Q: What does r2SCAN+SOC give for the (100) face of TiIn2 (space group Cmmm, no. 65) (film thickness 6.3 Å)?
A: The electronic density of states near the Fermi level (within about 0.2 eV) is 0.799 states/eV per atom.